Calculated properties

Within r2SCAN+rVV10, a cubic LaPd3(100)/orthorhombic YF3(010) junction is found to have a minimum atom–atom distance between film and substrate of 2.51 Å and an interfacial dipole of 0.14 eV.
Within r2SCAN+rVV10 with HSE06 band edges, interstitial oxygen in α-PtO2 [P6_3mc, #186] (in equilibrium with the phases into which the crystal would decompose) (remark: further charges may be stable) is found to have a formation energy with the Fermi level at midgap of 2.29 eV.